When amorphous Ta–Hf–Al–Zr–O (17.5 at.% Ta, 5.3 at.% Hf, 4.7 at.% Al, 3.7 at.% Zr and 68.8 at.% O) is calculated with r²SCAN (remark: a learned potential made the glass), the static dielectric constant is 15.979. We ran r²SCAN on amorphous In–Ga–Zn–Zr–O (18.9 at.% In, 11.5 at.% Ga, 8.2 at.% Zn, 2.5 at.% Zr and 58.8 at.% O) (remark: a learned potential made the glass) and found that its static dielectric constant is 15.1.